DFT results

SnLa₃O₂ (space group I4/mmm) by r2SCAN meta-GGA => total magnetic moment 0.00 μB per formula unit